BaSi4O9 [P-6c2], temperature: 300; r²SCAN; κL along c at room temperature (r2SCAN-BTE) 8.46 W/(m K)
rhombohedral NaBiTeSe [R3m], temperature: 300; r²SCAN+rVV10; κL along c at room temperature (r2SCAN-BTE) 0.82 W/(m K)
tetragonal InAl4As5 [I-4m2], temperature: 300; r²SCAN+rVV10; κL along c at room temperature (r2SCAN-BTE) 14.22 W/(m K)
tetragonal CuAl3As2Te2 [P-4m2], temperature: 300; r²SCAN; κL along c at room temperature (r2SCAN-BTE) 8.24 W/(m K)